Computed values

With DFT-HSE06, we obtain for K2Ir3O9 in I23 a sizes of the largest moments within atomic spheres (Ir) of 0.76 μB and a sizes of the largest moments within atomic spheres (O) of 0.19 μB.
Calculations on orthorhombic LuPa₂O₆ (lutetium protactinium oxide) in #71 with DFT-HSE06 yield a sizes of the largest moments within atomic spheres (Pa) of 0.40 μB.